Compound  Symmetry  Functional  Result
NiB12H12  C2/c, no. 15  r2SCAN+rVV10  m*_DOS (electrons) 8.4 m_e; CB effective density of states at 300 K 6.1e+20 per cm³; energy separation to the next conduction band of the same spin 0.00 eV; energy distance to the bottom of the conduction band of opposite spin 3.70 eV; hole mass 4.4 m_e; hole DOS mass m_dh 4.7 m_e
GdKFr2At6  Fm-3m, no. 225  r2SCAN+rVV10  m*_DOS (electrons) 23 m_e; CB effective density of states at 300 K 2.7e+21 per cm³; energy separation to the next conduction band of the same spin 0.04 eV; energy distance to the bottom of the conduction band of opposite spin 0.70 eV; hole mass 1.4 m_e; hole DOS mass m_dh 4.9 m_e
BiLa2Rb3Se6  C2/m, no. 12  r2SCAN+rVV10  m*_DOS (electrons) 2.2 m_e; CB effective density of states at 300 K 8.3e+19 per cm³; energy separation to the next conduction band 0.09 eV; hole mass 2.3 m_e; hole DOS mass m_dh 6.8 m_e; valence band effective density of states N_v at 300 K 4.5e+20 per cm³
Mg2Cu3SbO6  R-3c, no. 167  r2SCAN  m*_DOS (electrons) 0.68 m_e; CB effective density of states at 300 K 1.4e+19 per cm³; energy separation to the next conduction band 0.80 eV; hole mass 3.9 m_e; hole DOS mass m_dh 8.8 m_e; valence band effective density of states N_v at 300 K 6.6e+20 per cm³
Ti3K4S14  C2/c, no. 15  r2SCAN  m*_DOS (electrons) 6.1 m_e; CB effective density of states at 300 K 3.8e+20 per cm³; energy separation to the next conduction band 0.06 eV; hole mass 1.2 m_e; hole DOS mass m_dh 2.1 m_e; valence band effective density of states N_v at 300 K 7.7e+19 per cm³
InTbBa2Se5  Cmc21, no. 36  r2SCAN+rVV10  m*_DOS (electrons) 0.27 m_e; CB effective density of states at 300 K 3.6e+18 per cm³; energy separation to the next conduction band 0.49 eV; hole mass 0.99 m_e; hole DOS mass m_dh 1.2 m_e; valence band effective density of states N_v at 300 K 3.4e+19 per cm³
CeTiO4  P2/c  r2SCAN  m*_DOS (electrons) 12 m_e; CB effective density of states at 300 K 1.1e+21 per cm³; energy separation to the next conduction band 0.00 eV; hole mass 1.6 m_e; hole DOS mass m_dh 2.7 m_e; valence band effective density of states N_v at 300 K 1.1e+20 per cm³
PbCPH6Br3  Pm, no. 6  r2SCAN+rVV10  m*_DOS (electrons) 0.48 m_e; CB effective density of states at 300 K 8.5e+18 per cm³; energy separation to the next conduction band 0.03 eV; hole mass 0.24 m_e; hole DOS mass m_dh 0.23 m_e; valence band effective density of states N_v at 300 K 2.8e+18 per cm³
NbCa2O3N  Cmc21, no. 36  r2SCAN  m*_DOS (electrons) 2.1 m_e; CB effective density of states at 300 K 7.4e+19 per cm³; energy separation to the next conduction band 0.04 eV; hole mass 5.5 m_e; hole DOS mass m_dh 7.8 m_e; valence band effective density of states N_v at 300 K 5.5e+20 per cm³
Rb2HF6B  Cm, no. 8  r2SCAN  m*_DOS (electrons) 0.55 m_e; CB effective density of states at 300 K 1e+19 per cm³; energy separation to the next conduction band 2.20 eV; hole mass 22 m_e; hole DOS mass m_dh 24 m_e; valence band effective density of states N_v at 300 K 3e+21 per cm³
Sn2(OH)2Cl6·5H2O  C2/c, no. 15  r2SCAN+rVV10  m*_DOS (electrons) 0.76 m_e; CB effective density of states at 300 K 1.7e+19 per cm³; energy separation to the next conduction band 0.07 eV; hole mass 8.1 m_e; hole DOS mass m_dh 11 m_e; valence band effective density of states N_v at 300 K 9e+20 per cm³
MnCsBr3  R-3m, no. 166  r2SCAN+U+rVV10  m*_DOS (electrons) 1.1 m_e; CB effective density of states at 300 K 2.9e+19 per cm³; energy separation to the next conduction band of the same spin 0.01 eV; hole mass 4.6 m_e; hole DOS mass m_dh 8.7 m_e; valence band effective density of states N_v at 300 K 6.4e+20 per cm³
VOF2  P2  r2SCAN+U  m*_DOS (electrons) 8.9 m_e; CB effective density of states at 300 K 6.6e+20 per cm³; energy separation to the next conduction band of the same spin 0.02 eV; hole DOS mass m_dh 24 m_e; valence band effective density of states N_v at 300 K 2.9e+21 per cm³; E(VB) − E(VB−1) in the spin channel of the valence-band maximum 0.01 eV
C12H12Cl2N2O4S  P-1  r2SCAN+rVV10  m*_DOS (electrons) 6.1 m_e; CB effective density of states at 300 K 3.7e+20 per cm³; energy separation to the next conduction band 0.01 eV; hole mass 4.3 m_e; hole DOS mass m_dh 5.4 m_e; valence band effective density of states N_v at 300 K 3.1e+20 per cm³
MnCdO3  R-3, no. 148  r2SCAN+U  m*_DOS (electrons) 4.4 m_e; CB effective density of states at 300 K 2.3e+20 per cm³; energy separation to the next conduction band of the same spin 0.26 eV; energy distance to the bottom of the conduction band of opposite spin 0.94 eV; hole mass 3.3 m_e; hole DOS mass m_dh 6.3 m_e
tetragonal BiOI  P4/nmm  r2SCAN+rVV10  m*_DOS (electrons) 0.76 m_e; CB effective density of states at 300 K 1.7e+19 per cm³; energy separation to the next conduction band 0.63 eV; hole mass 0.75 m_e; hole DOS mass m_dh 3.7 m_e; valence band effective density of states N_v at 300 K 1.8e+20 per cm³